Simulation summary

formula & space group & method & result \\
\hline
PtRuW$_2$ & P4/mmm & r2SCAN & energy above hull 33 meV/atom; cohesive energy 7.13 eV/atom; states at Fermi level 0.49 per eV per atom; unenhanced Sommerfeld coefficient 4.64 mJ/(mol K²); density 18.45 g/cm³; formation energy with spin-orbit coupling -0.144 eV/atom \\
AlPdBa & Pbcm & r2SCAN & energy above hull 34 meV/atom; cohesive energy 3.85 eV/atom; states at Fermi level 0.44 per eV per atom; unenhanced Sommerfeld coefficient 3.12 mJ/(mol K²); density 5.97 g/cm³ \\
TiU$_3$Ge$_5$ & P6$_3$/mcm & r2SCAN & energy above hull 0.0 meV/atom; cohesive energy 5.04 eV/atom; states at Fermi level 0.88 per eV per atom; unenhanced Sommerfeld coefficient 18.63 mJ/(mol K²); density 10.23 g/cm³; formation energy with spin-orbit coupling -0.561 eV/atom \\
La$_{10}$Si$_3$Sb$_3$ & P$\bar{6}$2m & r2SCAN & energy above hull 62 meV/atom; cohesive energy 4.71 eV/atom; states at Fermi level 0.72 per eV per atom; unenhanced Sommerfeld coefficient 27.2 mJ/(mol K²); density 6.00 g/cm³; formation energy with spin-orbit coupling -0.898 eV/atom \\
CrCs$_3$S$_4$ & Cm & r2SCAN+rVV10 & energy above hull 60 meV/atom; cohesive energy 3.46 eV/atom; states at Fermi level 0.31 per eV per atom; unenhanced Sommerfeld coefficient 5.84 mJ/(mol K²); density 3.73 g/cm³ \\
Hf$_3$MgP$_4$ & P2/c & r2SCAN & energy above hull 25 meV/atom; cohesive energy 5.52 eV/atom; states at Fermi level 0.32 per eV per atom; unenhanced Sommerfeld coefficient 6.08 mJ/(mol K²); density 7.84 g/cm³; formation energy with spin-orbit coupling -1.229 eV/atom \\
Pt$_3$Fe$_3$V$_2$ & Pmmm & r2SCAN & energy above hull 31 meV/atom; cohesive energy 5.47 eV/atom; states at Fermi level 0.52 per eV per atom; unenhanced Sommerfeld coefficient 9.76 mJ/(mol K²); density 13.01 g/cm³; formation energy with spin-orbit coupling -0.415 eV/atom \\
Hf2BSe & R-3m & r2SCAN & energy above hull 55 meV/atom; cohesive energy 6.49 eV/atom; states at Fermi level 0.29 per eV per atom; unenhanced Sommerfeld coefficient 2.76 mJ/(mol K²); density 10.91 g/cm³; formation energy with spin-orbit coupling -1.127 eV/atom \\
Ir$_3$LaP$_2$ & C2/m & r2SCAN & energy above hull 38 meV/atom; cohesive energy 6.28 eV/atom; states at Fermi level 0.22 per eV per atom; unenhanced Sommerfeld coefficient 3.06 mJ/(mol K²); density 13.07 g/cm³; formation energy with spin-orbit coupling -0.911 eV/atom \\
Cu$_3$BSe$_4$ & I$\bar{4}$2m & r2SCAN & energy above hull 0.0 meV/atom; cohesive energy 3.72 eV/atom; states at Fermi level 0.58 per eV per atom; unenhanced Sommerfeld coefficient 10.96 mJ/(mol K²); density 5.79 g/cm³ \\
AlRu$_3$Hf$_2$ & P4/mmm & r2SCAN & energy above hull 10 meV/atom; cohesive energy 6.69 eV/atom; states at Fermi level 0.33 per eV per atom; unenhanced Sommerfeld coefficient 4.74 mJ/(mol K²); density 12.12 g/cm³; formation energy with spin-orbit coupling -0.830 eV/atom \\
RhNiYSi$_2$ & I$\bar{4}$m2 & r2SCAN & energy above hull 39 meV/atom; cohesive energy 5.70 eV/atom; states at Fermi level 0.45 per eV per atom; unenhanced Sommerfeld coefficient 5.35 mJ/(mol K²); density 6.55 g/cm³ \\